[r2SCAN-L] orthorhombic CuSbSe in Pmn2_1: calculated energy gap = 0.0 eV